Task: estimate the r2SCAN+rVV10 result for the 2D heterostructure PtTeS/MoTeS.
Answer: interface binding energy 16.9 meV/Å², interface spacing 3.22 Å and potential step due to the interface dipole 0.124 eV

Task: estimate the r2SCAN+rVV10 result for ZrNCl on Mo0.25W0.75Te2 (remark: unreliable, as it has next to no gap).
Answer: interface binding energy 14.11 meV/Å², interface spacing 3.591 Å and potential step due to the interface dipole -0.102 eV

Task: estimate the r2SCAN+rVV10 result for the 2D heterostructure Sb2Te2Se/PtTeS (remark: unreliable, as it has next to no gap).
Answer: interface binding energy 16.9 meV/Å², interface spacing 3.30 Å and potential step due to the interface dipole -0.536 eV

Task: estimate the r2SCAN+rVV10 result for the 2D heterostructure GaS/phosphorene.
Answer: interface binding energy 15.2 meV/Å², interface spacing 3.51 Å and potential step due to the interface dipole -0.0588 eV

Task: estimate the r2SCAN+rVV10 result for the 2D heterostructure SnS/BiITe.
Answer: interface binding energy 16.18 meV/Å², interface spacing 3.414 Å and potential step due to the interface dipole -0.012 eV

Q: What does r2SCAN+rVV10 give for In2Se3-tet on GaSe?
A: The interface binding energy is 11.91 meV/Å², the interface spacing is 3.527 Å and the potential step due to the interface dipole is 0.026 eV.

Q: What does r2SCAN+rVV10 give for the 2D heterostructure Bi2Te3/BiOBr?
A: The interface binding energy is 11.8 meV/Å², the interface spacing is 3.59 Å and the potential step due to the interface dipole is 0.0548 eV.

Task: estimate the r2SCAN+rVV10 result for the 2D heterostructure HfS2/MoSSe.
Answer: interface binding energy 15.70 meV/Å², interface spacing 3.431 Å and potential step due to the interface dipole 0.057 eV

Task: estimate the r2SCAN+rVV10 result for the 2D heterostructure GeBi2Te4/MoSe2.
Answer: interface binding energy 15.6 meV/Å², interface spacing 3.58 Å and potential step due to the interface dipole -0.0263 eV

Q: What does r2SCAN+rVV10 give for the 2D heterostructure ZrS3/HfNBr?
A: The interface binding energy is 15.24 meV/Å², the interface spacing is 3.422 Å and the potential step due to the interface dipole is 0.03 eV.

Task: estimate the r2SCAN+rVV10 result for the 2D heterostructure LaOBr/WSi2N4.
Answer: interface binding energy 14.4 meV/Å², interface spacing 3.38 Å and potential step due to the interface dipole 0.0244 eV

Q: What does r2SCAN+rVV10 give for the 2D heterostructure InSe/WSe2?
A: The interface binding energy is 14.3 meV/Å², the interface spacing is 3.53 Å and the potential step due to the interface dipole is 0.0432 eV.